First-principles data

Task: estimate the AMSET (r²SCAN's bands fitted to HSE06's, with spin-orbit coupling) result for orthorhombic ZnCu2SiS4 (temperature: 300, bands: hse06, carriers: holes, doping: 19).
Answer: Seebeck coefficient with 10¹⁹ holes per cm³ at 300 K by AMSET 322 μV/K